Computed values

DFT (PBEsol) run on W2Ru3 in I4/mmm finished: cell volume V = 143.8 Å³, number of atoms in the cell = 10
DFT (PBEsol) run on In4AlAs2Sb3 in Imm2 finished: cell volume = 615.1 Å³, number of formula units Z = 2